| Formula | Symmetry | Functional | Result |
|---|---|---|---|
| Cd2STe | P3m1, #156 | PBE | unit-cell volume 124.9 Å³; number of formula units Z 1 |
| Fe9Sn | P4/m, #83 | r2SCAN | volume of the unit cell (Z = 1) 126.4 Å³ |
| IrMgIn3 | Pm-3m, #221 | PET-OMat-S (machine-learned potential) | cell volume 141.8 Å³; number of atoms in the cell 5 |
| YZr2Au | P4mm, #99 | PBEsol | unit-cell volume (Z = 1) 90.22 Å³ |
| La3GaC | Pm-3m, #221 | PBEsol | conventional cell volume (5 atoms) 132.9 Å³; volume per atom 26.58 Å³ |
| (C3H7N)(C2N2S4) | P1, #1 | r2SCAN+D4 | unit cell volume 258.6 Å³; number of formula units Z 1 |
| Dy3Au4Si4 | Immm, #71 | r2SCAN | volume of the unit cell (Z = 2) 429.9 Å³; volume per atom 19.54 Å³ |
| CrRu3 | Pm-3m, #221 | SevenNet-l3i5 (machine-learned potential) | conventional cell volume (Z = 1) 54.07 Å³; volume per atom 13.52 Å³ |
| PbGe7 | P-4m2, #115 | GFN1-xTB (tight binding) | cell volume (Z = 1) 209.4 Å³ |
| Pt2Pd3Ge2Sn3 | P3m1 | MACE-MPA-0 (machine-learned potential) | cell volume V (10 atoms) 208.0 Å³ |
| CsKMgPb | Ama2, #40 | PBEsol | unit cell volume 690.9 Å³; number of atoms in the cell 16; volume per atom 43.18 Å³ |
| Li2InAlSe4 | I-4 | r2SCAN+D3(BJ) | volume of the conventional unit cell 386.8 Å³; number of formula units Z 2 |
| zinc blende InAs | - | SevenNet-l3i5 (machine-learned potential) | unit cell volume 237.4 Å³; number of formula units Z 4; volume per atom 29.67 Å³ |
| MgAl4ZrN6 | Cm | PBEsol | volume of the unit cell 275.7 Å³; number of formula units Z 2 |
| BeTe | F-43m | AM05 | cell volume V 177.4 Å³; number of atoms in the cell 8; volume per atom 22.17 Å³ |
| Cu3Au8 | C2/m, #12 | r2SCAN | cell volume V (Z = 2) 352.9 Å³ |
| HgReO4 | R-3m, #166 | r2SCAN+rVV10 | cell volume (hexagonal axes, Z = 6) 669.2 Å³; volume per atom 18.59 Å³ |
| InAl4BN6 | P3m1, #156 | LDA | unit cell volume 122.8 Å³; number of atoms in the cell 12 |
| MgS | I-43m | PET-MAD-S 1.6 (machine-learned potential) | unit cell volume (16 atoms) 456.7 Å³; volume per atom 28.55 Å³ |
| Cu4SiGeS6 | Cm | r2SCAN | unit-cell volume 429.3 Å³; number of atoms in the cell 24 |
| Co2Pd | P-6m2 | EAM (force field) | cell volume V (6 atoms) 75.33 Å³ |
| GdPt2Sn2 | P4/nmm, #129 | PBE+U | cell volume V (Z = 2) 225.0 Å³; volume per atom 22.50 Å³ |
| KBiTi2O6 | P4/mmm | r2SCAN+U | unit-cell volume 118.7 Å³; number of formula units Z 1; volume per atom 11.87 Å³ |
| Na4TaNb3Se6Te2 | Cm, #8 | PBEsol | unit-cell volume 673.4 Å³; number of formula units Z 2 |
| In2Al2PSb3 | R3m | PBEsol | cell volume V (hexagonal axes) 705.5 Å³; number of formula units Z 3 |
| Li2LaScTe4 | P2/m, #10 | PET-OMat-S (machine-learned potential) | unit cell volume 232.4 Å³; number of atoms in the cell 8 |
| Ta4SiSe8 | F-43m, #216 | r2SCAN | unit cell volume 1125 Å³; number of formula units Z 4 |
| RbTbSe2 | R-3m, #166 | r2SCAN+rVV10 | unit cell volume (hexagonal axes, 12 atoms) 363.2 Å³ |
| Y2CN2O2 | P63/mmc | r2SCAN | unit cell volume 194.8 Å³; number of formula units Z 2 |
| TlIn5S8 | C2/m, #12 | r2SCAN | unit-cell volume 669.5 Å³; number of formula units Z 2 |
| Th2Fe17 | R-3m | r2SCAN | unit cell volume (hexagonal axes, Z = 3) 804.8 Å³ |
| KAg2RhF6 | R-3 | r2SCAN | volume of the conventional unit cell (hexagonal axes) 465.3 Å³; number of formula units Z 3 |